r²SCAN+rVV10 predicts that Ba₂SnBi₂ (space group Immm) has a unit cell volume (10 atoms) of 376.3 Å³.

WC gives Ti₂MoRu (space group Fm-3m) a volume of the conventional unit cell (16 atoms) of 236.9 Å³ and a volume per atom of 14.81 Å³.

r2SCAN predicts that Cs₃W₂Si₂N₈ (space group Pmm2) has a unit cell volume of 577.5 Å³, a number of atoms in the cell of 30 and a volume per atom of 19.25 Å³.

r²SCAN+U+rVV10 gives CuTcCl6 (space group C2/m) a unit-cell volume (Z = 2) of 362.7 Å³ and a volume per atom of 22.67 Å³.

r2SCAN gives Sr2HgPb (space group P4/mmm) a cell volume of 132.5 Å³ and a number of formula units Z of 1.

HSE06 predicts that cubic BaTiO3 (space group Pm-3m) has a unit cell volume (5 atoms) of 62.90 Å³.

MACE-MPA-0 (machine-learned potential) gives Y₃RhPd₂Ga₃ (space group P-62m) a unit-cell volume (Z = 1) of 180.0 Å³ and a volume per atom of 19.99 Å³.

MEAM (force field) gives Pt (space group Fm-3m) a unit cell volume (4 atoms) of 60.12 Å³.

MACE-MPA-0 (machine-learned potential) gives PuRh₂Si₂ (space group I4/mmm) (remark: not the ground state) a volume of the conventional unit cell of 168.4 Å³, a number of atoms in the cell of 10 and a volume per atom of 16.84 Å³.

r²SCAN+rVV10 predicts that LiMnSb (space group P4/nmm) has a unit cell volume (Z = 2) of 123.4 Å³ and a volume per atom of 20.56 Å³.

r2SCAN predicts that LiCuIn₂Te₄ (space group I-4) has a unit cell volume (Z = 2) of 506.7 Å³.

PET-MAD-S 1.6 (machine-learned potential) gives In₃GaSb₄ (space group Amm2) a unit cell volume (16 atoms) of 565.0 Å³.

r2SCAN gives SrLaAl₆ (space group Amm2) a cell volume V of 372.0 Å³ and a number of formula units Z of 2.

HSE06 gives CrRhO₃ (space group Pna2₁) a unit cell volume (Z = 4) of 193.4 Å³ and a volume per atom of 9.670 Å³.

PBE predicts that tetragonal YOCl (space group P4/nmm) has a unit-cell volume of 103.2 Å³ and a number of atoms in the cell of 6.

r²SCAN+rVV10 gives Cs3Ag4Cl9 (space group R-3m) a volume of the unit cell (hexagonal axes) of 1293 Å³ and a number of formula units Z of 3.

PBEsol gives Si3N4 (space group C2/m) a volume of the unit cell (Z = 16) of 1251 Å³.

r²SCAN+rVV10 gives Sb₂TlP₃ (space group P-6m2) a unit cell volume (Z = 1) of 166.3 Å³.

r2SCAN predicts that ZrRuIrSi₂ (space group I-4m2) has a cell volume V (10 atoms) of 154.9 Å³.

r2SCAN predicts that NbTa2W3 (space group P2/m) has a conventional cell volume of 100.6 Å³ and a number of atoms in the cell of 6.

r2SCAN gives Al3Ga2AsSb4 (space group Cm) a conventional cell volume of 558.5 Å³, a number of formula units Z of 2 and a volume per atom of 27.92 Å³.

r2SCAN gives TiRuRhZn (space group F-43m) a unit cell volume (16 atoms) of 221.6 Å³ and a volume per atom of 13.85 Å³.

PBEsol gives NbMnB₂ (space group Amm2) a unit cell volume of 78.11 Å³ and a number of atoms in the cell of 8.

r²SCAN+rVV10 gives Ba₃Pd₂Bi₇ (space group Cmmm) a unit-cell volume of 757.9 Å³, a number of atoms in the cell of 24 and a volume per atom of 31.58 Å³.